Calculations on Mg$_{6}$Ga$_{5}$Sn in Immm with r2SCAN yield a states at the Fermi level of 0.32 per eV per atom. With r2SCAN, we obtain for LaNiSn in C2/m a states at the Fermi level of 0.71 per eV per atom. Calculations on Y3RuBr3 in P21/m with r2SCAN+rVV10 yield a states at the Fermi level of 0.28 per eV per atom. Calculations on Pd$_{3}$Bi$_{2}$Sb in Cmcm with r2SCAN yield a states at the Fermi level of 0.44 per eV per atom. With r2SCAN, we obtain for Nb$_{2}$BSb in P6$_{3}$/mmc a states at the Fermi level of 0.32 per eV per atom. Calculations on SrAu2Sn2 in C2/m with r2SCAN yield a states at the Fermi level of 0.38 per eV per atom. Calculations on BaIrAuGa$_{2}$ in P4/mmm with r2SCAN yield a states at the Fermi level of 0.30 per eV per atom. Calculations on Ni2PtCu5 in I4/mmm with r2SCAN yield a states at the Fermi level of 0.50 per eV per atom. With r2SCAN, we obtain for Hf$_{4}$PSe$_{5}$ in C2/m a states at the Fermi level of 0.28 per eV per atom. Calculations on VRh4Zn2Sn in P4/mmm with r2SCAN yield a states at the Fermi level of 0.27 per eV per atom. Calculations on Cu$_{2}$Au$_{2}$Bi in P4/mbm with r2SCAN yield a states at the Fermi level of 0.27 per eV per atom. With r2SCAN, we obtain for V4GeSiN2 in P-6m2 a states at the Fermi level of 0.48 per eV per atom. With r2SCAN, we obtain for La$_{2}$Pd$_{8}$Sb in Amm2 a states at the Fermi level of 0.38 per eV per atom. Calculations on Zr$_{3}$Co$_{3}$Zn in Cmcm with r2SCAN yield a states at the Fermi level of 0.62 per eV per atom. Calculations on LaCo$_{2}$Al in P6$_{3}$/mmc with r2SCAN yield a states at the Fermi level of 0.59 per eV per atom. With r2SCAN, we obtain for TmNiB4 in Pbam a states at the Fermi level of 0.29 per eV per atom. With r2SCAN, we obtain for La$_{3}$Ge$_{4}$Si$_{2}$ in C2/m a states at the Fermi level of 0.61 per eV per atom. With r2SCAN, we obtain for LaGdOs$_{2}$P$_{2}$O$_{2}$ in P4mm a states at the Fermi level of 0.19 per eV per atom. Calculations on YScW$_{4}$ in F$\bar{4}$3m with r2SCAN yield a states at the Fermi level of 1.04 per eV per atom. With r2SCAN, we obtain for Sc$_{6}$Ga$_{2}$Al in Immm a states at the Fermi level of 0.52 per eV per atom. Calculations on Sc5Sb3N in P63/mcm with r2SCAN yield a states at the Fermi level of 0.65 per eV per atom. With r2SCAN, we obtain for CoPt$_{3}$Cu$_{2}$ in Cmmm a states at the Fermi level of 0.45 per eV per atom. With r2SCAN, we obtain for Zr$_{2}$Cu$_{2}$Ag in P4/mbm a states at the Fermi level of 0.94 per eV per atom. Calculations on Y2CuB2 in Cmmm with r2SCAN yield a states at the Fermi level of 0.63 per eV per atom. Calculations on LaIr2As2 in P4/nmm with r2SCAN yield a states at the Fermi level of 0.46 per eV per atom. With r2SCAN, we obtain for YMg2Au2 in P21/m a states at the Fermi level of 0.42 per eV per atom. With r2SCAN, we obtain for BaSrInSn in Amm2 a states at the Fermi level of 0.42 per eV per atom. Calculations on Li2Ca2Ta3O10 in I4/mmm with r2SCAN yield a states at the Fermi level of 0.15 per eV per atom. Calculations on Pd$_{3}$PtSi$_{2}$ in Pmc2$_{1}$ with r2SCAN yield a states at the Fermi level of 0.18 per eV per atom. With r2SCAN, we obtain for Y3Al4 in Immm a states at the Fermi level of 0.48 per eV per atom. With r2SCAN, we obtain for Y$_{4}$IrZn$_{3}$ in P4/mmm a states at the Fermi level of 0.67 per eV per atom. Calculations on K$_{6}$TcP$_{4}$ in P6$_{3}$mc with r2SCAN+rVV10 yield a states at the Fermi level of 0.46 per eV per atom.